DFT results

Sc$_{2}$PtAg (Fm$\bar{3}$m, #225) by r2SCAN meta-GGA (remark: metallic, and in good metals electrons carry most of the heat) -> Pugh ratio (K/G) 3.07, longitudinal sound velocity 4.44 km/s, shear wave velocity 2.12 km/s, mean acoustic wave velocity 2.38 km/s, θ$_{D}$ 267 K, κ$_{min}$ 0.69 W/m·K
CH$_{3}$CsN$_{2}$O (P2$_{1}$2$_{1}$2$_{1}$, #19) by r2SCAN+rVV10 -> Pugh ratio (K/G) 2.79, longitudinal sound velocity 3.34 km/s, shear wave velocity 1.64 km/s, mean acoustic wave velocity 1.85 km/s, θ$_{D}$ 236 K, κ$_{min}$ 0.68 W/m·K
Ba$_{4}$GaNb$_{3}$O$_{12}$ (Im$\bar{3}$m, #229) by r2SCAN meta-GGA (remark: metallic, and in good metals electrons carry most of the heat) -> Pugh ratio (K/G) 1.94, longitudinal sound velocity 6.64 km/s, shear wave velocity 3.67 km/s, mean acoustic wave velocity 4.09 km/s, θ$_{D}$ 511 K, κ$_{min}$ 1.4 W/m·K
Zr$_{6}$GaC$_{4}$ (Cmcm, #63) by r2SCAN meta-GGA (remark: metallic, and in good metals electrons carry most of the heat) -> Pugh ratio (K/G) 1.44, longitudinal sound velocity 7.16 km/s, shear wave velocity 4.30 km/s, mean acoustic wave velocity 4.76 km/s, θ$_{D}$ 571 K, κ$_{min}$ 1.4 W/m·K